Simulation summary

1. lithium lanthanum gold phosphide (LiLaAu2P2) [P-3m1]: r²SCAN minimum over directions of the r2SCAN phonon-limited resistivity ρ at 300 K 52.62 μΩ cm, maximum-to-minimum directional resistivity ratio from the r²SCAN functional 1.35, phonon-limited resistivity at 77 K from the Ziman formula (r2SCAN) 10.64 μΩ cm, temperature coefficient of the phonon-limited resistivity at 300 K in r2SCAN 0.356 % per K, r2SCAN Drude scattering time τ at 300 K 28.1 fs, intraband plasma energy at the r2SCAN level 1.74 eV
2. Ra2ScGaO5 [Cmcm]: r²SCAN magnetization M 0.00 μB per atom
3. intermetallic NiCu3 [P-6m2]: PET-OMat-S (machine-learned potential) V/N 11.5 Å^3/atom
4. zinc blende cadmium sulfide (110) [F-43m], 10.4 Å film: LDA conduction band minimum below the vacuum level 4.74 eV [measured: CdS (P63mc): surface electron affinity 4.5 eV (n-type)]
5. GeSb2Se4 [R-3m]: r²SCAN electronic dielectric constant 22.84
6. intermetallic TiWAl6 [Cmmm]: PBEsol minimum optical phonon frequency ω_min at the Γ point (imaginary modes negative) 145.7 cm^-1
7. Fe2CoIr [P4/mmm]: r²SCAN+rVV10 heat of formation -0.18 eV per atom
8. orthorhombic arsenic pentoxide: r²SCAN+rVV10 magnetization M 0.00 μB per atom